| Formula | Symmetry | Theory | Result |
|---|---|---|---|
| Al$_{4}$Ta$_{3}$NbO$_{16}$ | C2 | r2SCAN meta-GGA | volume of the unit cell 485.2 Å³; number of atoms in the cell 48 |
| YAsTe | P4/nmm | r2SCAN meta-GGA | volume of the unit cell (Z = 2) 151.5 Å³; volume per atom 25.25 Å³ |